With HSE06 hybrid DFT, we obtain for chlorine substituting for oxygen (Cl$_\text{O}$) in a-SiO$_2$ (site-averaged) (remark: this method missed its lab check; a learned potential made the glass; HSE06 spreads holes too much in silica) a vertical level position in the gap measured from E$_V$, charge change -1 to 0 of 2.10 eV and an unrelaxed charge transition level, energy below E$_{CBM}$, -1 → 0 in the -1 geometry of 5.39 eV. Calculations on the (11$\bar{2}$0) MoCsTeO$_6$ surface (No. 149) (5.4 Å thick film) with HSE06 hybrid DFT (remark: doubtful: it includes the strain energy of another functional's geometry) yield a γ$_{surf}$ of 0.20 J m-2. With r2SCAN meta-GGA, we obtain for La$_2$O$_2$(SO$_4$) (lanthanum oxysulphate) (No. 15) a static relative permittivity of 14.6. With PBEsol+DMFT at 600 K with a fixed double counting, we obtain for AlTi$_4$C$_3$ (No. 194) a magnetic-ion contribution to the states at the poorer edge of the DMFT gap (0 if there is no gap or a wide band sets it) of 0.00 %. With r2SCAN+rVV10, we obtain for Tl$_2$K$_3$CsBr$_6$ (No. 12) an average Bader charge of Cs of 0.82 e, an average Bader charge of K of 0.84 e, an average Bader charge of Tl of 0.68 e and an average Bader charge of Br of -0.78 e. Calculations on Ni$_5$CaSi$_3$ (No. 63) with r2SCAN meta-GGA yield an imaginary part of the dielectric constant due to interband transitions at 3 eV of 9.2 and an imaginary part of the dielectric constant due to interband transitions at 5 eV of 6.5. With HSE06+SOC, we obtain for p-type carriers in NiSiTe (No. 29) a Seebeck coefficient (1e+18 cm⁻³ doping, 900 K) of 70 μV K⁻¹, a Seebeck coefficient (1e+19 cm⁻³ doping, 900 K) of 71 μV K⁻¹, a Seebeck coefficient (1e+20 cm⁻³ doping, 900 K) of 77 μV K⁻¹ and a Seebeck coefficient (1e+21 cm⁻³ doping, 900 K) of 86 μV K⁻¹. With DFT (PBEsol), we obtain for a neutral palladium-on-copper antisite defect (Pd$_\text{Cu}$) (5-fold site) in Cu$_3$PdLa$_2$As$_4$ (No. 115) (30 atoms per supercell, pure elements as reference) a formation energy E$_f$ of -0.65 eV.